Computed values

Calculations on Mo3SnS8 (Imm2) with PBE+D3(BJ) yield a conventional cell volume (24 atoms) of 445.8 Å³.
Calculations on Ni4SnGeS8 (F-43m) with LDA yield a conventional cell volume of 928.5 Å³ and a number of formula units Z of 4.
With CHGNet 0.3.0+D3(BJ) (machine-learned potential), we obtain for CS2 (Pbcn) (remark: doubtful: it relaxed to a cell whose proportions differ from the given one's by over 8%) a conventional cell volume of 346.2 Å³, a number of atoms in the cell of 12 and a volume per atom of 28.85 Å³.
Calculations on KSrBi (P4/nmm) with LDA yield a conventional cell volume of 252.9 Å³ and a number of formula units Z of 2.